DFT results

With GGA-PBEsol, we obtain for MgGeSbAs (space group #24) a unit cell volume of 443.0 Å³, a number of formula units Z of 4 and a volume per atom of 27.69 Å³.
With r²SCAN, we obtain for Ni$_{4}$W (space group #87) a unit cell volume of 113.8 Å³, a number of atoms in the cell of 10 and a volume per atom of 11.38 Å³.
With r²SCAN, we obtain for AuNb$_{7}$ (space group #123) a unit cell volume of 143.3 Å³ and a number of atoms in the cell of 8.
Calculations on AlBiO$_{3}$ (space group #140) with r²SCAN yield a unit cell volume of 214.1 Å³ and a number of atoms in the cell of 20.
Calculations on VFr$_{2}$S$_{2}$ (space group #72) with r2SCAN+rVV10 yield a unit cell volume of 665.8 Å³ and a number of atoms in the cell of 20.
With r2SCAN+U, we obtain for Mn$_{4}$Li$_{3}$O$_{8}$ (space group #12) a unit cell volume (30 atoms) of 289.2 Å³.
Calculations on Hg$_{3}$SSe$_{2}$ (space group #157) with Stillinger-Weber (force field) yield a unit cell volume of 325.0 Å³ and a number of atoms in the cell of 12.
With GGA-PBEsol, we obtain for SnHgAg$_{2}$Te$_{4}$ (space group #121) a unit cell volume of 525.9 Å³ and a number of formula units Z of 2.